CsNiInF6 (Imma) by r2SCAN+U => electron effective mass along [010] 0.56 m0, conduction-band effective mass along c 0.63 m0, electron effective mass along the a axis 0.64 m0
La5CoRe3O16 (P-1) by r2SCAN+U => electron effective mass along a direction 23° from [1−10] 6.1 m0, electron effective mass along a direction 12° from [11−1] 14 m0, effective mass of conduction electrons along a direction inclined 29° to the reciprocal lattice vector a* 20 m0
NaAg2SeCl8 (P2/m) by r2SCAN+rVV10 => electron effective mass along [010] 2.8 m0, electron effective mass along a direction 10° from [101] 15 m0
KCa7Si3O12F3 (P31c) by r2SCAN => effective mass of conduction electrons within the a–b plane 0.66 m0, conduction-band effective mass along c 0.53 m0
Ca2PbF8 (C2/m) by r2SCAN => electron effective mass in a direction tilted 30 degrees from the perpendicular to the ab plane 0.82 m0, electron effective mass along [010] 0.99 m0, electron effective mass along a direction 9° from [10−1] 1.6 m0
K3Sm(PO4)2 (P2_1/m) by r2SCAN => electron effective mass along [010] 0.61 m0, electron effective mass along a direction 15° from [101] 1.0 m0, electron effective mass at 23° from the a axis 1.3 m0
Mn(SO4)(OH)·2H2O (P2_1/c) by r2SCAN+U+rVV10 => electron effective mass along [010] 0.82 m0, electron effective mass at 3° from the a axis 2.9 m0, electron effective mass in a direction tilted 3 degrees from the perpendicular to the ab plane 40 m0
CaMg(TeO3)2 (C2/c) by r2SCAN => electron effective mass at 9° from the a axis 1.1 m0, electron effective mass along [010] 1.6 m0, electron effective mass in a direction tilted 9 degrees from the perpendicular to the ab plane 19 m0